| Compound | Space group | Functional | Nearest-neighbour W–O distance [Å] | Nearest-neighbour W–Cl distance [Å] | Nearest-neighbour K–Cl distance [Å] |
|---|---|---|---|---|---|
| W2K4OCl10 | #139 | r2SCAN+U+rVV10 | 1.87 | 2.41 | 3.18 |